First-principles data

Compound  Symmetry  Method  Optical reflectivity R at 450 nm [%]  Optical reflectivity R at 550 nm [%]  Optical reflectivity R at 633 nm [%]  Optical reflectivity R at 650 nm [%]
orthorhombic Ca2Rh2AsP  Pmc21  r2SCAN  50  49  43  43
Y4CS3  Cmmm  r2SCAN  21  21  18  22
hexagonal LaNi3Ga2  P6/mmm  r2SCAN  49  54  60  61
monoclinic Ag5Ga7  C2/m  r2SCAN  77  76  77  78